Simulation summary

1. Sr3Fe2O5I2 (I4/mmm): HSE06 calculated smallest direct gap 3.21 eV
2. trigonal B2NP (No. 156): PBEsol lowest Γ-point phonon frequency excluding acoustic modes (imaginary reported as negative) 266.2 cm^-1
3. hexagonal close-packed rhenium: PBE (remark: without LO-TO splitting) ω_max(Γ) 114 cm^-1
4. trigonal Ag5O6Pb2 (No. 162), bismuth replacing lead, 1 in 4: r2SCAN a 5.997 Å, c-axis lattice parameter 6.426 Å, avg. dopant–NN distance (6 neighbors) 2.328 Å, relative change in volume per atom 1.025 %
5. hexagonal rhenium diboride, at 16 GPa: r2SCAN D(E) averaged from about 0.2 eV below to about 0.2 eV above EF 0.192 states/eV per atom
6. orthorhombic Cu4La3Sn4 (No. 71): r2SCAN calculated density 7.55 g cm⁻³, decomposition energy ΔEd (compound minus competing phases) 7 meV per atom, energy of cohesion 4.26 eV atom⁻¹, DOS at EF 0.25 per eV per atom
7. tetragonal Cu2LaSi2 (No. 139): PBEsol D(E) averaged from about 0.2 eV below to about 0.2 eV above EF 0.279 states/eV per atom, isotropically averaged Drude plasma energy 4.905 eV, unscreened plasma energy in the basal plane 4.903 eV, Drude plasma frequency for light polarized along c 4.911 eV, orientationally averaged ρλ figure of merit 15.50 10⁻¹⁶ Ω m², product of resistivity and electron mean free path in the ab plane 16.14 10⁻¹⁶ Ω m²
8. ε-iron monosilicide(001) slab, 8.8 Å film: PBE (remark: doubtful) work function φ 4.63 eV
9. triclinic Ag2AsO6V (No. 2): r2SCAN calculated density 5.55 g cm⁻³, decomposition energy ΔEd (compound minus competing phases) 3 meV per atom, energy of cohesion 4.43 eV atom⁻¹
10. hexagonal CsF3V (No. 194): r2SCAN calculated density 4.42 g cm⁻³, decomposition energy ΔEd (compound minus competing phases) 22 meV per atom, energy of cohesion 4.65 eV atom⁻¹
11. rhombohedral zinc metasilicate (No. 167): PBEsol lowest Γ-point phonon frequency excluding acoustic modes (imaginary reported as negative) 83.46 cm^-1, ⟨ε∞⟩ 3.910, polarization-averaged long-wavelength refractive index 1.977, birefringence n∥ − n⊥ relative to the optic axis -0.033; vs lab value: ZnSiO3 (amorphous): refractive index 1.65 (at 589 nm)
12. monoclinic ordered InP0.625As0.375 (No. 6), +1.6% uniaxial strain along [100]: PBE strain energy Es 1.917 meV per atom, uniaxial stress σ (positive in tension) 1.450 GPa
13. monoclinic ordered Mg0.75Cd0.25Te (No. 8): PBE orientationally averaged effective hole mass (harmonic average) 0.372 m0, CdTe–MgTe mixing energy (P63mc endmembers as reference) 1.856 meV per atom
14. hexagonal AlAuNb (No. 187): r2SCAN calculated density 10.40 g cm⁻³, energy of cohesion 4.77 eV atom⁻¹, DOS at EF 0.64 per eV per atom
15. monoclinic tellurium dichloride (No. 11): r2SCAN+D4 average volume per atom 29.5 A^3/atom
16. RbCuO2 (Cmcm): HSE06 calculated electronic band gap 3.02 eV
17. rhombohedral BInPSb (No. 160): WC calculated electronic band gap 0.38 eV
18. cubic Ga4Rb4Sn19 (No. 218): r2SCAN+rVV10 average volume per atom 32.1 A^3/atom
19. hexagonal Re2Zn (No. 194): r2SCAN calculated density 16.70 g cm⁻³, energy of cohesion 5.50 eV atom⁻¹, DOS at EF 0.46 per eV per atom
20. tetragonal Mg2PbPdPr (No. 139): r2SCAN ΔEf -0.65 eV atom⁻¹
21. monoclinic MoS4Ta (No. 8): r2SCAN calculated density 5.74 g cm⁻³, decomposition energy ΔEd (compound minus competing phases) 12 meV per atom, energy of cohesion 5.31 eV atom⁻¹, DOS at EF 0.36 per eV per atom
22. InAl2SbAs2 (I-4m2): PBEsol average volume per atom 26.7 A^3/atom
23. tetragonal Al3As2Sb (No. 119): PBEsol calculated density 3.911 g cm⁻³, average nearest-neighbor distance 2.509 Å, a 4.138 Å, c-axis lattice parameter 17.49 Å, average Sb-site bond length (4 nearest neighbors) 2.624 Å
24. NiSi3P4 (P-43m): HSE06 calculated smallest direct gap 1.26 eV
25. tetragonal CaPbS2 (No. 123): revPBE conduction-band effective mass 0.17 m0
26. orthorhombic zirconia (No. 62): DD-r2SCANH with spin-orbit coupling calculated electronic band gap 6.63 eV; vs lab value: ZrO2 (phase not stated): band gap 5.8 eV (gate oxide)
27. hexagonal KLiTe (No. 194): r2SCAN net magnetization 0.00 μB/atom
28. tetragonal yttrium oxyiodide (No. 129): r2SCAN average volume per atom 24.6 A^3/atom
29. rhombohedral MoSTe (No. 160): LDA calculated lowest direct band-gap energy E_dir 1.229 eV
30. tetragonal CoIK2O6 (No. 139): r2SCAN+rVV10 ΔEf -1.11 eV atom⁻¹
31. hexagonal ErGePd (No. 189): PBE average volume per atom 19.1 A^3/atom
32. TaSiC2 (P-4m2): LDA D(E) averaged from about 0.2 eV below to about 0.2 eV above EF 0.237 states/eV per atom